Simulation summary

## orthorhombic TaNi3 (100)/orthorhombic Ga (100) interface
r2SCAN+rVV10 results
W_sep: 3.19 J/m2
smallest cross-interface atomic separation: 2.37 Å
contact potential difference: 0.526 eV

## monoclinic Sr4Ga2Bi5 (P2/m, no. 10)
r2SCAN+rVV10 results
interband part of Im ε(ω) at a photon energy of 3 eV: 9.1
interband part of Im ε(ω) at a photon energy of 5 eV: 6.7

## tetragonal AgHg2AlO4 (I-42m, no. 121)
HSE06 results
remark: doubtful
computed smallest direct gap: 0.800 eV

## HfTi2Sb, (001) thin film, about 8 Å thick (on the ordered crystal's own axes), with Nb for the outermost Ti
PBEsol results
average nearest-neighbour interatomic distance: 2.782 Å
thickness t measured between outermost atomic centres: 6.603 Å
separation between a replacement atom and the closest atom in the rest of the thin film: 2.638 Å

## tetragonal Dy4Co3Ga16 (P4/mmm, no. 123)
r²SCAN results
bare conduction-electron plasma energy Ep: 2.76 eV
minimum unscreened plasma energy over polarizations: 1.57 eV
lowest bulk plasmon energy: 14.86 eV
solar energy absorption of an opaque layer: 41 %
daylight transmission at 10 nm thickness: 15 %
hyperbolic bandwidth: 0.00 eV

## trigonal Ca2Al2O5 (P-3m1, no. 164)
r²SCAN results
E_form: -3.15 eV atom⁻¹
observed: Ca2Al2O5 (phase not stated): formation enthalpy -704 kcal/mol (298 K)

## trigonal Cs3Sr2PbBr9 (P-3m1, no. 164)
r2SCAN+rVV10 results
mean Bader effective charge QB of Cs: 0.89 e
mean Bader effective charge QB of Sr: 1.56 e
mean Bader effective charge QB of Pb: 1.22 e
mean Bader effective charge QB of Br: -0.78 e

## (20-21) hexagonal Sc3Ir2In3 surface (P-62m, no. 189)
r²SCAN results
surface energy per unit area: 1.31 J/m2

## rhombohedral NiFe(BO3)2 (R-3, no. 148)
r2SCAN+U results
15 component of the elastic stiffness tensor in Voigt notation: 14.0 GPa

## rhombohedral Pt3Ni4 (R-3m, no. 166)
PBEsol results
mean density of states in a window of roughly ±0.4 eV centred on EF: 1.495 states/eV per atom
spin polarization ratio near the Fermi energy: -46.27 %
largest atomic spin magnetic moment: 0.705 μ_B

## (14-50) rhombohedral WSb6O12 surface (R-3, no. 148)
r²SCAN results
surface energy per unit area: 0.11 J/m2

## tetragonal La2ScPd4Si3 (P-4m2, no. 115)
r²SCAN results
lanthanum electric field gradient (Vzz): 7.56 ×10²¹ V/m²
La quadrupolar asymmetry parameter ηQ: 0.28
La quadrupolar coupling magnitude: 37.6 MHz
highest La NQR frequency: 8.00 MHz
scandium electric field gradient (Vzz): 4.54 ×10²¹ V/m²
Sc quadrupolar asymmetry parameter ηQ: 0.00

## rhombohedral MoHf2S6 (R-3, no. 148)
r2SCAN+rVV10 results
lowest zone-center optical phonon frequency (negative if imaginary): 65.23 cm⁻¹

## BiInTeS2 (P21/m), S vacancy, site 2e at 0.9 0.25 0.57, in the growth that favours it most
r2SCAN+rVV10 with HSE06 band edges results
remark: further charges may be stable
energy of formation for net charge +2 with the electron chemical potential at the VBM: -1.40 eV
energy of formation for net charge 0 with the electron chemical potential at the VBM: 0.89 eV

## TiSiC2 (P-4m2)
PBEsol results
lowest zone-center optical phonon frequency (negative if imaginary): 255.5 cm⁻¹
direction-averaged lattice contribution to the thermal conductivity at room temperature: 80.89 W/(m K)
κL perpendicular to c at room temperature: 96.94 W/(m K)
average lattice thermal conductivity of the isotopically pure crystal at room temperature: 87.75 W/(m K)

## orthorhombic MnVI4 (Fdd2, no. 43)
r2SCAN+U+rVV10 results
mean atomic volume: 32.6 Å^3/atom